crystal; space group; theory; result
Rb2LiLaCl6; Fm-3m; r2SCAN+rVV10; "average atomic basin volume of rubidium from Bader analysis 30.7 Å³; average atomic basin volume of lithium from Bader analysis 3.5 Å³; average atomic basin volume of lanthanum from Bader analysis 19.9 Å³; average atomic basin volume of chlorine from Bader analysis 34.3 Å³"
monoclinic Pb₂CdO₂F₂; C2/m, monoclinic; r2SCAN+rVV10; "average atomic basin volume of lead from Bader analysis 24.7 Å³; average atomic basin volume of cadmium from Bader analysis 15.0 Å³; average atomic basin volume of oxygen from Bader analysis 14.3 Å³; average atomic basin volume of fluorine from Bader analysis 14.4 Å³"
hexagonal V₃SiS₆; P6₃/mcm, hexagonal; r2SCAN; "average atomic basin volume of silicon from Bader analysis 7.6 Å³; average atomic basin volume of vanadium from Bader analysis 9.7 Å³; average atomic basin volume of sulfur from Bader analysis 21.2 Å³"
triclinic C₆H₆CeNO₈S; P1̄, triclinic; r2SCAN+rVV10; "average atomic basin volume of nitrogen from Bader analysis 8.7 Å³; average atomic basin volume of hydrogen from Bader analysis 4.3 Å³; average atomic basin volume of cerium from Bader analysis 16.9 Å³; average atomic basin volume of carbon from Bader analysis 9.1 Å³; average atomic basin volume of oxygen from Bader analysis 15.2 Å³; average atomic basin volume of sulfur from Bader analysis 3.5 Å³"
cubic HfZrFeRu; F4̄3m, cubic; r2SCAN; "average atomic basin volume of hafnium from Bader analysis 13.8 Å³; average atomic basin volume of zirconium from Bader analysis 13.3 Å³; average atomic basin volume of iron from Bader analysis 16.6 Å³; average atomic basin volume of ruthenium from Bader analysis 22.4 Å³"
Y4ScMg3; P4/mmm; r2SCAN; "average atomic basin volume of yttrium from Bader analysis 24.8 Å³; average atomic basin volume of scandium from Bader analysis 33.3 Å³; average atomic basin volume of magnesium from Bader analysis 30.9 Å³"
monoclinic Ti₆C₂O₃N; C2/m, monoclinic; r2SCAN; "average atomic basin volume of titanium from Bader analysis 8.2 Å³; average atomic basin volume of carbon from Bader analysis 12.0 Å³; average atomic basin volume of oxygen from Bader analysis 11.4 Å³; average atomic basin volume of nitrogen from Bader analysis 11.2 Å³"
tetragonal Y₂CoPt₄Ge₃; P4̄m2, tetragonal; r2SCAN; "average atomic basin volume of yttrium from Bader analysis 15.4 Å³; average atomic basin volume of cobalt from Bader analysis 12.7 Å³; average atomic basin volume of platinum from Bader analysis 23.0 Å³; average atomic basin volume of germanium from Bader analysis 15.2 Å³"
Ag2AuAsS4; I-4; r2SCAN; "average atomic basin volume of silver from Bader analysis 22.0 Å³; average atomic basin volume of gold from Bader analysis 24.9 Å³; average atomic basin volume of arsenic from Bader analysis 15.3 Å³; average atomic basin volume of sulfur from Bader analysis 24.0 Å³"
tetragonal CsKCd₂As₂; P4mm, tetragonal; r2SCAN+rVV10; "average atomic basin volume of cesium from Bader analysis 39.6 Å³; average atomic basin volume of potassium from Bader analysis 23.5 Å³; average atomic basin volume of cadmium from Bader analysis 21.0 Å³; average atomic basin volume of arsenic from Bader analysis 36.0 Å³"
NpTeCl9; P-1; r2SCAN+rVV10; "average atomic basin volume of neptunium from Bader analysis 17.0 Å³; average atomic basin volume of tellurium from Bader analysis 18.8 Å³; average atomic basin volume of chlorine from Bader analysis 31.1 Å³"
hexagonal GdAgGe; P6̄2m, hexagonal; r2SCAN; "average atomic basin volume of gadolinium from Bader analysis 18.3 Å³; average atomic basin volume of silver from Bader analysis 21.2 Å³; average atomic basin volume of germanium from Bader analysis 23.9 Å³"